| crystal | space group | theory | result |
|---|---|---|---|
| AgAuGaBO4 | I-4 | PBEsol | formation enthalpy -1.21 eV per atom |
| HoRuB4 | Pbam | r2SCAN | compression modulus 236 GPa |